Calculated properties

compound, space group, system, theory, result
CuGa2AsSe2, I-4m2, N on Se's site, r2SCAN with HSE06 band edges, charge-state transition level (0/-) referenced to the VBM 0.05 eV; charge-state transition level (0/-) under the CBM 0.83 eV
RhF3, R-3c, Rh_{i} defect, r2SCAN with HSE06 band edges, charge-state transition level (2+/+) referenced to the VBM 1.09 eV; charge-state transition level (2+/+) under the CBM 2.06 eV; charge-state transition level (+/0) referenced to the VBM 1.76 eV; charge-state transition level (+/0) under the CBM 1.39 eV